1. intermetallic TaIr$_2$ [Cmmm]: PET-OMat-S (machine-learned potential) unit-cell volume (Z = 4) 186.2 Å³
2. tungsten tin telluride WSnTe$_4$ [P1]: optB88-vdW unit-cell volume 184.2 Å³, number of formula units Z 1